Calculated properties

* InSbSe2 in R-3m: DFT (PBEsol) volume of the conventional unit cell (hexagonal axes) 313.5 Å³, number of atoms in the cell 12
* ordered AlAs0.75Sb0.25 in R3m: LAK volume of the conventional unit cell (hexagonal axes, 24 atoms) 606.2 Å³